Simulation summary

| formula | space group | system | theory | result |
|---|---|---|---|---|
| TaRhGe | No. 216 | - | DFT-PBEsol | mean electron effective mass 0.25 m_e |
| CdGa₄Sb₄S | No. 160 | CB electrons | HSE06 + spin-orbit coupling | Seebeck coefficient at 900 K (doping 1e+18 per cm³) -329 μV/K; Seebeck coefficient at 900 K (doping 1e+19 per cm³) -205 μV/K; Seebeck coefficient at 900 K (doping 1e+20 per cm³) -149 μV/K |
| Mn₂Au₆In | No. 12 | - | DFT-r2SCAN | calculated band gap with spin-orbit coupling 0.00 eV |
| Ga₂AlSb₃ | No. 119 | - | r²SCAN+rVV10 | isochoric specific heat at 298 K 0.263 J/(g K) |